DFT results

Compound, Space group, System, Functional, Remark, Result
InMgS4Y, No. 74, "tin incorporated on the indium sublattice, under the most favorable growth conditions for the defect", r2SCAN with HSE06 band edges, -, charge-state +1 formation energy (EF at the VB maximum) -1.22 eV; charge-state 0 formation energy (EF at the VB maximum) 0.48 eV
ZrGeO4, I41/a, "Ho on Zr's site, in the growth that favours it most", r2SCAN with HSE06 band edges, further charges may be stable, charge-state +1 formation energy (EF at the VB maximum) 2.69 eV; charge-state 0 formation energy (EF at the VB maximum) 2.08 eV; charge-state -1 formation energy (EF at the VB maximum) 2.98 eV
B5Lu3O12, No. 53, "carbon incorporated on the oxygen sublattice, 4g site at (0.25, 0.66, 0.25), under growth conditions most favorable to the defect", r2SCAN with HSE06 band edges, further charges may be stable, charge-state +1 formation energy (EF at the VB maximum) 2.59 eV; charge-state 0 formation energy (EF at the VB maximum) 5.13 eV; charge-state -1 formation energy (EF at the VB maximum) 7.82 eV
silicon, -, "gold at a substitutional site, under the most favorable growth conditions for the defect", r2SCAN with HSE06 band edges, -, charge-state +1 formation energy (EF at the VB maximum) 1.17 eV; charge-state -1 formation energy (EF at the VB maximum) 2.42 eV; charge-state -2 formation energy (EF at the VB maximum) 3.75 eV
Al2As4Ba2Ca, No. 12, "vacant aluminum site, under the most favorable growth conditions for the defect", r2SCAN+rVV10 with HSE06 band edges, further charges may be stable, charge-state +3 formation energy (EF at the VB maximum) 1.73 eV; charge-state 0 formation energy (EF at the VB maximum) 1.35 eV; charge-state -1 formation energy (EF at the VB maximum) 1.39 eV; charge-state -2 formation energy (EF at the VB maximum) 2.21 eV; charge-state -3 formation energy (EF at the VB maximum) 3.14 eV
Ba4O8RhSb, No. 65, "vacant rhodium site, under the most favorable growth conditions for the defect", r2SCAN with HSE06 band edges, further charges may be stable, charge-state -1 formation energy (EF at the VB maximum) 4.92 eV; charge-state -3 formation energy (EF at the VB maximum) 5.38 eV
germanium(IV) sulfide, No. 122, "antimony incorporated on the germanium sublattice, under the most favorable growth conditions for the defect", r2SCAN with HSE06 band edges, -, charge-state +1 formation energy (EF at the VB maximum) -0.53 eV; charge-state 0 formation energy (EF at the VB maximum) 1.21 eV; charge-state -1 formation energy (EF at the VB maximum) 3.18 eV
rocksalt cadmium sulphide, No. 225, "antisite cadmium on the sulfur sublattice, under the most favorable growth conditions for the defect", r2SCAN with HSE06 band edges, -, charge-state +2 formation energy (EF at the VB maximum) -1.38 eV; charge-state +1 formation energy (EF at the VB maximum) -0.16 eV; charge-state 0 formation energy (EF at the VB maximum) 1.07 eV
O2ScSeY, No. 11, "vacant yttrium site, under the most favorable growth conditions for the defect", r2SCAN with HSE06 band edges, further charges may be stable, charge-state +1 formation energy (EF at the VB maximum) 4.09 eV; charge-state -1 formation energy (EF at the VB maximum) 5.17 eV; charge-state -2 formation energy (EF at the VB maximum) 5.82 eV; charge-state -3 formation energy (EF at the VB maximum) 6.76 eV
BN3Sr3, No. 123, "sulfur incorporated on the nitrogen sublattice, 1c position, (x, y, z) = (0.5, 0.5, 0), growth chemical potentials minimizing the defect's E_form", r2SCAN with HSE06 band edges, further charges may be stable, charge-state 0 formation energy (EF at the VB maximum) 1.44 eV
AlInSb2, No. 122, "cerium incorporated on the indium sublattice, under the most favorable growth conditions for the defect", r2SCAN+rVV10 with HSE06 band edges, -, charge-state +1 formation energy (EF at the VB maximum) 2.24 eV; charge-state 0 formation energy (EF at the VB maximum) 2.24 eV; charge-state -2 formation energy (EF at the VB maximum) 5.29 eV; charge-state -3 formation energy (EF at the VB maximum) 7.16 eV
TlLuTe2, R-3m, "interstitial Lu, in the growth that favours it most", r2SCAN+rVV10 with HSE06 band edges, further charges may be stable, charge-state +3 formation energy (EF at the VB maximum) 2.29 eV; charge-state +2 formation energy (EF at the VB maximum) 2.27 eV